Task: estimate the r²SCAN+rVV10 result for LaOSnTe2 (P4/nmm, no. 129).
Answer: total DOS at the Fermi energy calculated with SOC 0.23 per eV per atom

Task: estimate the r2SCAN result for HfVW (Imma, no. 74).
Answer: total DOS at the Fermi energy calculated with SOC 1.26 per eV per atom and spin-orbit-corrected cohesive energy E_coh 6.19 eV atom⁻¹

Q: What does r²SCAN+rVV10 give for AgBi2S3Te (R-3m, no. 166)?
A: The total DOS at the Fermi energy calculated with SOC is 0.35 per eV per atom.

Task: estimate the r²SCAN+rVV10 result for VTeS2 (P2/m).
Answer: total DOS at the Fermi energy calculated with SOC 0.39 per eV per atom

Task: estimate the r2SCAN result for Ti12PtAl3 (P4/mmm).
Answer: total DOS at the Fermi energy calculated with SOC 1.04 per eV per atom and spin-orbit-corrected cohesive energy E_coh 4.81 eV atom⁻¹

Task: estimate the r2SCAN result for AuCuInTi (F-43m, no. 216).
Answer: total DOS at the Fermi energy calculated with SOC 0.43 per eV per atom

Task: estimate the r²SCAN+rVV10 result for Y6SbSe5 (C2/m).
Answer: total DOS at the Fermi energy calculated with SOC 0.43 per eV per atom

Task: estimate the r2SCAN result for Ag3Al2Au3 (Pmmm, no. 47).
Answer: total DOS at the Fermi energy calculated with SOC 0.26 per eV per atom

Q: What does r2SCAN give for Nb6Ta5Ti (Immm, no. 71)?
A: The total DOS at the Fermi energy calculated with SOC is 1.48 per eV per atom and the spin-orbit-corrected cohesive energy E_coh is 6.68 eV atom⁻¹.

Q: What does r2SCAN give for BiCu2La3O8 (P4mm, no. 99)?
A: The total DOS at the Fermi energy calculated with SOC is 0.05 per eV per atom.

Task: estimate the r2SCAN result for Ca4Au3Ge (Pmm2).
Answer: total DOS at the Fermi energy calculated with SOC 0.49 per eV per atom

Q: What does r2SCAN give for Au4YZn2 (I4/mmm, no. 139)?
A: The total DOS at the Fermi energy calculated with SOC is 0.41 per eV per atom.

Q: What does r2SCAN give for YIr3B2 (P6/mmm)?
A: The total DOS at the Fermi energy calculated with SOC is 0.32 per eV per atom and the spin-orbit-corrected cohesive energy E_coh is 6.67 eV atom⁻¹.

Q: What does r2SCAN give for Mn2PuSi2 (I4/mmm, no. 139)?
A: The total DOS at the Fermi energy calculated with SOC is 0.25 per eV per atom.

Q: What does r2SCAN give for HfTi3Mn2 (P4/mmm)?
A: The total DOS at the Fermi energy calculated with SOC is 1.25 per eV per atom and the spin-orbit-corrected cohesive energy E_coh is 4.43 eV atom⁻¹.

Q: What does r²SCAN+U give for AmCrO4 (I4_1/amd, no. 141)?
A: The total DOS at the Fermi energy calculated with SOC is 0.54 per eV per atom.

Q: What does r²SCAN+rVV10 give for La3Bi2Se (Immm)?
A: The total DOS at the Fermi energy calculated with SOC is 0.37 per eV per atom.

Q: What does r2SCAN give for Ta2Ni3Ge (P63/mmc)?
A: The total DOS at the Fermi energy calculated with SOC is 0.54 per eV per atom.

Task: estimate the r2SCAN result for NiPd4Pt3 (I4/mmm, no. 139).
Answer: total DOS at the Fermi energy calculated with SOC 1.11 per eV per atom

Q: What does r2SCAN give for BaO10Pa4 (R-3m, no. 166)?
A: The total DOS at the Fermi energy calculated with SOC is 0.50 per eV per atom.

Q: What does r2SCAN give for LaPPt (I4_1md, no. 109)?
A: The total DOS at the Fermi energy calculated with SOC is 0.41 per eV per atom and the spin-orbit-corrected cohesive energy E_coh is 5.66 eV atom⁻¹.

Task: estimate the r2SCAN result for NbSb2Ti5 (P-4m2, no. 115).
Answer: total DOS at the Fermi energy calculated with SOC 0.63 per eV per atom

Q: What does r2SCAN give for B4LuOs (Pbam, no. 55)?
A: The total DOS at the Fermi energy calculated with SOC is 0.14 per eV per atom and the spin-orbit-corrected cohesive energy E_coh is 6.75 eV atom⁻¹.

Q: What does r2SCAN give for TaMnFe4 (F-43m)?
A: The total DOS at the Fermi energy calculated with SOC is 0.43 per eV per atom and the spin-orbit-corrected cohesive energy E_coh is 4.97 eV atom⁻¹.

Q: What does r2SCAN give for Cu2InPt6 (P4_2/mnm, no. 136)?
A: The total DOS at the Fermi energy calculated with SOC is 0.51 per eV per atom.

Q: What does r2SCAN give for Au2MnPd4 (P1, no. 1)?
A: The total DOS at the Fermi energy calculated with SOC is 0.42 per eV per atom.

Task: estimate the r2SCAN result for SrIrPdGaSn (P4/nmm).
Answer: total DOS at the Fermi energy calculated with SOC 0.46 per eV per atom

Q: What does r²SCAN+rVV10 give for Bi3La8Sb3 (C2, no. 5)?
A: The total DOS at the Fermi energy calculated with SOC is 1.00 per eV per atom.

Q: What does r2SCAN give for Ir4Ni4Rh3 (Immm, no. 71)?
A: The total DOS at the Fermi energy calculated with SOC is 1.11 per eV per atom and the spin-orbit-corrected cohesive energy E_coh is 5.41 eV atom⁻¹.

Q: What does r2SCAN give for NbNi6Sb (Pmm2)?
A: The total DOS at the Fermi energy calculated with SOC is 0.68 per eV per atom.

Q: What does r2SCAN give for GaHf2NZr (Cmcm, no. 63)?
A: The total DOS at the Fermi energy calculated with SOC is 0.49 per eV per atom.

Task: estimate the r2SCAN result for Hf5TiC5 (C2/m).
Answer: total DOS at the Fermi energy calculated with SOC 0.29 per eV per atom and spin-orbit-corrected cohesive energy E_coh 7.56 eV atom⁻¹